Computed values

[r2SCAN+rVV10] Ca(SCN)2·4H2O (space group P3_221, #154): hull distance = 120 meV atom⁻¹, cohesion energy = 4.22 eV/atom, calculated density = 1.71 g/cm3
[r2SCAN+U] F6NiY (space group P-1, #2): hull distance = 74 meV atom⁻¹, calculated density = 4.02 g/cm3
[DFT-r2SCAN] BaCu (space group Pnma): hull distance = 46 meV atom⁻¹, cohesion energy = 2.96 eV/atom, calculated density = 4.74 g/cm3
[r2SCAN+rVV10] Br3KSn (space group Cmcm, #63): hull distance = 15 meV atom⁻¹, cohesion energy = 3.06 eV/atom, calculated density = 4.01 g/cm3, heat of formation with spin-orbit effects included = -1.287 eV/atom
[DFT-r2SCAN] Ca2O6PbU (space group R3, #146): hull distance = 81 meV atom⁻¹, cohesion energy = 5.87 eV/atom, calculated density = 6.57 g/cm3, heat of formation with spin-orbit effects included = -2.917 eV/atom
[DFT-r2SCAN] spinel N4Sn3: hull distance = 89 meV atom⁻¹, cohesion energy = 4.05 eV/atom, calculated density = 7.42 g/cm3, heat of formation with spin-orbit effects included = 0.088 eV/atom [measured: density = 7.42 g/cm³ (γ, spinel)]
[DFT-r2SCAN] KO5PaV (space group C2/c, #15): hull distance = 69 meV atom⁻¹, cohesion energy = 6.32 eV/atom, calculated density = 5.05 g/cm3, heat of formation with spin-orbit effects included = -3.072 eV/atom
[DFT-r2SCAN] NaAlUO5 (space group C2/c): hull distance = 70 meV atom⁻¹, cohesion energy = 6.09 eV/atom, calculated density = 5.39 g/cm3, heat of formation with spin-orbit effects included = -3.078 eV/atom
[DFT-r2SCAN] B6Mg4O13 (space group I-43m, #217): hull distance = 19 meV atom⁻¹, cohesion energy = 6.29 eV/atom, calculated density = 2.94 g/cm3
[DFT-r2SCAN] AlKO6Ti2 (space group C2/c, #15): hull distance = 57 meV atom⁻¹, cohesion energy = 6.20 eV/atom, calculated density = 2.90 g/cm3
[r2SCAN+U] CrLiO7P2 (space group C2, #5): hull distance = 0.0 meV atom⁻¹, calculated density = 3.41 g/cm3 [measured: CrLiO7P2 (P21): density = 3.09 g/cm³ (calculated from X-ray cell, X-ray diffraction)]
[r2SCAN+U+rVV10] CaCl6CrRb (space group P-31c, #163): hull distance = 45 meV atom⁻¹, calculated density = 2.41 g/cm3
[DFT-r2SCAN] Cd2O6SbY (space group R3, #146): hull distance = 6 meV atom⁻¹, cohesion energy = 4.67 eV/atom, calculated density = 6.70 g/cm3, heat of formation with spin-orbit effects included = -2.081 eV/atom
[r2SCAN+rVV10] Pd2RbTe3 (space group R-3m, #166): hull distance = 9 meV atom⁻¹, cohesion energy = 3.48 eV/atom, calculated density = 6.18 g/cm3, heat of formation with spin-orbit effects included = -0.600 eV/atom
[DFT-r2SCAN] O6Ra2Sc2Sr (space group I4/mmm, #139): hull distance = 0.0 meV atom⁻¹, cohesion energy = 5.99 eV/atom, calculated density = 6.60 g/cm3, heat of formation with spin-orbit effects included = -3.283 eV/atom
[DFT-r2SCAN] Fr2PdC2 (space group P-3m1): hull distance = 45 meV atom⁻¹, calculated density = 6.21 g/cm3, heat of formation with spin-orbit effects included = -0.001 eV/atom
[r2SCAN+rVV10] Er2HfRb2Te6 (space group C2/m, #12) (remark: 4f levels left out): hull distance = 19 meV atom⁻¹, calculated density = 5.86 g/cm3, heat of formation with spin-orbit effects included = -1.420 eV/atom
[r2SCAN+U] BiCrHfO6 (space group P4_2nm, #102): hull distance = 115 meV atom⁻¹, calculated density = 8.17 g/cm3, heat of formation with spin-orbit effects included = -2.263 eV/atom
[r2SCAN+rVV10] PoS3Sr (space group Pna2_1, #33): hull distance = 0.0 meV atom⁻¹, cohesion energy = 3.75 eV/atom, calculated density = 4.89 g/cm3, heat of formation with spin-orbit effects included = -0.951 eV/atom
[DFT-r2SCAN] CrFr2H6K (space group Fm-3m, #225): hull distance = 0.0 meV atom⁻¹, calculated density = 4.87 g/cm3, heat of formation with spin-orbit effects included = -0.268 eV/atom
[r2SCAN+rVV10] C16H10N2OS (space group P-1, #2): hull distance = 316 meV atom⁻¹, cohesion energy = 5.34 eV/atom, calculated density = 1.46 g/cm3
[r2SCAN+rVV10] As2Pb3Se6 (space group P-3, #147): hull distance = 48 meV atom⁻¹, cohesion energy = 3.26 eV/atom, calculated density = 6.44 g/cm3, heat of formation with spin-orbit effects included = -0.318 eV/atom
[r2SCAN+U] CoAl2O4 (space group P3m1): hull distance = 14 meV atom⁻¹, calculated density = 4.41 g/cm3 [measured: CoAl2O4 (spinel, Fd-3m): density = 4.5 g/cm³ (X-ray density)]
[DFT-r2SCAN] triclinic BO3Sm (remark: 4f levels left out): hull distance = 10 meV atom⁻¹, calculated density = 5.91 g/cm3
[r2SCAN+U] CsTlPuCl6 (space group Cc): hull distance = 9 meV atom⁻¹, calculated density = 4.51 g/cm3
[DFT-r2SCAN] F2FrTl (space group C2/m, #12): hull distance = 10 meV atom⁻¹, calculated density = 7.29 g/cm3, heat of formation with spin-orbit effects included = -2.280 eV/atom
[r2SCAN+U] F4FeLi2 (space group P2_1/c, #14): hull distance = 32 meV atom⁻¹, calculated density = 3.29 g/cm3
[r2SCAN+rVV10] NaSe4Tl2U (space group P2/m, #10): hull distance = 17 meV atom⁻¹, cohesion energy = 3.87 eV/atom, calculated density = 7.20 g/cm3, heat of formation with spin-orbit effects included = -1.016 eV/atom
[r2SCAN+rVV10] FeRbTe2 (space group C2/c, #15): hull distance = 0.0 meV atom⁻¹, cohesion energy = 3.32 eV/atom, calculated density = 4.73 g/cm3, heat of formation with spin-orbit effects included = -0.623 eV/atom
[DFT-r2SCAN] Dy2HfS5 (space group Pnma, #62) (remark: 4f levels left out): hull distance = 5 meV atom⁻¹, calculated density = 6.84 g/cm3, heat of formation with spin-orbit effects included = -2.171 eV/atom
[r2SCAN+rVV10] FHgK (space group P4/nmm, #129): hull distance = 107 meV atom⁻¹, cohesion energy = 2.72 eV/atom, calculated density = 6.22 g/cm3, heat of formation with spin-orbit effects included = -1.850 eV/atom
[DFT-r2SCAN] Cr2MgSe6Sn (space group R3, #146): hull distance = 82 meV atom⁻¹, cohesion energy = 3.48 eV/atom, calculated density = 5.40 g/cm3, heat of formation with spin-orbit effects included = -0.766 eV/atom